First-principles data

Calculations on β-strontium cyanamide [R3̄m] with DFT (r2SCAN) yield a strongest infrared line wavenumber of 2040 cm-1, an infrared intensity IIR of the strongest IR-active phonon of 3340 km/mol, a total IR intensity of 4130 km/mol and a maximum polar LO phonon wavenumber of 2187 cm-1.

With DFT (r2SCAN), we obtain for YMgGaS4 [Imma] a strongest infrared line wavenumber of 214 cm-1, an infrared intensity IIR of the strongest IR-active phonon of 854 km/mol, a total IR intensity of 3942 km/mol and a maximum polar LO phonon wavenumber of 394 cm-1.

With DFT (r2SCAN), we obtain for calcium aluminum pentahydride (CaAlH₅) [P2₁/c] a strongest infrared line wavenumber of 845 cm-1, an infrared intensity IIR of the strongest IR-active phonon of 2055 km/mol, a total IR intensity of 14009 km/mol and a maximum polar LO phonon wavenumber of 1804 cm-1.

Calculations on dolomite-type MgSn(BO₃)₂ with DFT (r2SCAN) yield a strongest infrared line wavenumber of 1246 cm-1, an infrared intensity IIR of the strongest IR-active phonon of 5118 km/mol, a total IR intensity of 8131 km/mol and a maximum polar LO phonon wavenumber of 1413 cm-1.

Calculations on MgMn₃Te₄ [P4̄m2] with r²SCAN+rVV10 and PBEsol+U yield a strongest infrared line wavenumber of 189 cm-1, an infrared intensity IIR of the strongest IR-active phonon of 503 km/mol, a total IR intensity of 1349 km/mol and a maximum polar LO phonon wavenumber of 296 cm-1.

With DFT (r2SCAN), we obtain for Y3BiO7 [P-1] a strongest infrared line wavenumber of 300 cm-1, an infrared intensity IIR of the strongest IR-active phonon of 1413 km/mol, a total IR intensity of 8995 km/mol and a maximum polar LO phonon wavenumber of 665 cm-1.

With r²SCAN+U and HSE06, we obtain for MnV₂TeO₇ [P1̄] a strongest infrared line wavenumber of 523 cm-1, an infrared intensity IIR of the strongest IR-active phonon of 2187 km/mol, a total IR intensity of 8646 km/mol and a maximum polar LO phonon wavenumber of 941 cm-1.

With DFT (r2SCAN), we obtain for BaAgP3O9 [P212121] a strongest infrared line wavenumber of 982 cm-1, an infrared intensity IIR of the strongest IR-active phonon of 1183 km/mol, a total IR intensity of 8527 km/mol and a maximum polar LO phonon wavenumber of 1310 cm-1.